crystal; symmetry; theory; result
rhombohedral La₂Fe₂Ni₁₅; R3̄m; r²SCAN; "La atomic magnetic moment μ(La) -0.12 Bohr magnetons; Fe atomic magnetic moment μ(Fe) 3.01 Bohr magnetons"
rhombohedral PaHSeBr; R3m; r2SCAN+rVV10; "Pa atomic magnetic moment μ(Pa) 0.74 Bohr magnetons; Se atomic magnetic moment μ(Se) -0.03 Bohr magnetons"